Calculated properties

According to r²SCAN+U+rVV10, CrBr3 (R-3) has a Cr root mean square displacement (1D RMSD) at 298 K of 0.107 Å and a Br root mean square displacement (1D RMSD) at 298 K of 0.123 Å.

At the r2SCAN level, SmFe₄Al₈ (I4/mmm) shows an average Sm Bader charge of 1.33 e, an average Fe Bader charge of -1.77 e and an average Al Bader charge of 0.72 e.